Calculated properties

C4Te6 [P2_1/c]; PET-OMAD-S+D3(BJ) (machine-learned potential); unit cell volume (Z = 2) 465.5 Å³
Cu3Te4Zn [P-43m]; SevenNet-l3i5 (machine-learned potential); volume of the unit cell 194.2 Å³; number of atoms in the cell 8